r2SCAN meta-GGA gives Mn3Ba2As2O2 (I4/mmm) a cell volume (18 atoms) of 354.2 Å³.
rVV10 predicts that niobium disulfide (NbS2) (C2/m) has a cell volume of 119.3 Å³, a number of formula units Z of 2 and a volume per atom of 19.89 Å³.
r2SCAN meta-GGA predicts that Ru5GeSi4 (P4/mmm) has a cell volume (10 atoms) of 126.4 Å³.
r2SCAN meta-GGA gives Cs2AgBiBr6 (Fm-3m) a cell volume (Z = 4) of 1458 Å³ and a volume per atom of 36.45 Å³.
DFT-LDA gives Ba2RuN2 (I4/mmm) a cell volume of 214.3 Å³ and a number of atoms in the cell of 10.
r²SCAN+rVV10 predicts that Rb6AuI2Cl3 (C2/m) has a cell volume (24 atoms) of 964.6 Å³ and a volume per atom of 40.19 Å³.
vdW-DF-cx gives BiVO2(SeO3)2 (P21/c) a cell volume (Z = 8) of 1309 Å³ and a volume per atom of 13.64 Å³.
DFT (PBEsol) gives Ta3NbNi2 (Fmm2) a cell volume of 365.4 Å³, a number of atoms in the cell of 24 and a volume per atom of 15.22 Å³.
DFT (PBEsol) gives intermetallic TiCu2Ir (Fm-3m) a cell volume of 208.4 Å³ and a number of formula units Z of 4.
DFT (PBE) predicts that the zirconium molybdenum manganese boride Zr3Mo4Mn6B (P6_3/mmc) has a cell volume of 437.6 Å³ and a number of atoms in the cell of 28.
r2SCAN meta-GGA gives Mo7Re4RuAl2 (P4/mmm) a cell volume of 209.6 Å³, a number of formula units Z of 1 and a volume per atom of 14.97 Å³.
rVV10 predicts that Ga2TeS4 (C2/m) has a cell volume (14 atoms) of 339.2 Å³ and a volume per atom of 24.23 Å³.
r2SCAN meta-GGA predicts that In2RuNbO8 (P2/c) has a cell volume of 285.1 Å³ and a number of atoms in the cell of 24.
r²SCAN+D3(BJ) predicts that the hafnium tin sulfide HfSnS4 (P-3m1) has a cell volume (6 atoms) of 135.4 Å³.
r2SCAN meta-GGA gives EuRuSi2 (P21/m) a cell volume of 147.7 Å³ and a number of atoms in the cell of 8.
rev-vdW-DF2 predicts that thallium(I) oxide (Tl2O) (R-3m) has a cell volume (hexagonal axes) of 425.9 Å³, a number of atoms in the cell of 18 and a volume per atom of 23.66 Å³.
r2SCAN meta-GGA predicts that the indium thorium molybdenum nitride InThMo2N5 (P2_1/m) has a cell volume of 554.8 Å³ and a number of formula units Z of 4.
DFT (PBEsol) predicts that ordered Sn0.5Ge0.5Sb2S4 (Cm) has a cell volume (28 atoms) of 678.4 Å³.
DFT-LDA gives intermetallic NbVMo2 (Fm-3m) a cell volume (16 atoms) of 236.9 Å³.
r2SCAN meta-GGA gives AuY4PSe2 (P2/m) a cell volume of 194.2 Å³, a number of formula units Z of 1 and a volume per atom of 24.27 Å³.
DFT (PBEsol) gives the sodium mercury chloride Na2HgCl3 (P-3m1) a cell volume of 141.1 Å³ and a number of formula units Z of 1.
DFT (PBE) predicts that the cadmium zinc sulfide CdZn3S4 (P3m1) has a cell volume of 176.3 Å³, a number of formula units Z of 1 and a volume per atom of 22.04 Å³.
PET-OMat-S (machine-learned potential) gives Al2B4As3PSb2 (Cm) a cell volume of 438.3 Å³, a number of atoms in the cell of 24 and a volume per atom of 18.26 Å³.
HSE06 hybrid DFT gives ZnNa2GeO4 (Pmn2_1) a cell volume (16 atoms) of 213.0 Å³.
DFT (PBEsol) predicts that the yttrium aluminum carbide Y6Al2C (Fm-3m) has a cell volume of 882.0 Å³, a number of atoms in the cell of 36 and a volume per atom of 24.50 Å³.
r²SCAN+D3(BJ)-ATM+SOC predicts that CaMgAu5 (I-4m2) has a cell volume of 265.8 Å³ and a number of atoms in the cell of 14.
MACE-MPA-0+D3(BJ) (machine-learned potential) predicts that MgSnO2 (I4mm) has a cell volume (Z = 2) of 136.1 Å³.
PET-OMAD-S (machine-learned potential) predicts that the calcium lead hafnium oxide CaPbHf2O6 (Imm2) has a cell volume (Z = 2) of 263.4 Å³.
r²SCAN+rVV10 predicts that the potassium barium scandium chloride KBaScCl6 (P-31c) has a cell volume of 557.1 Å³ and a number of formula units Z of 2.
r2SCAN meta-GGA predicts that the strontium lutetium niobium oxide Sr2LuNbO6 (Fm-3m) has a cell volume of 564.4 Å³ and a number of atoms in the cell of 40.
PBE+U gives the strontium molybdenum chromium oxide SrMo2Cr2O9 (I4/mmm) a cell volume (28 atoms) of 395.9 Å³ and a volume per atom of 14.14 Å³.
DFT (PBE) predicts that ordered Hf0.5Ti0.5O2 (Cm) has a cell volume (12 atoms) of 157.5 Å³ and a volume per atom of 13.13 Å³.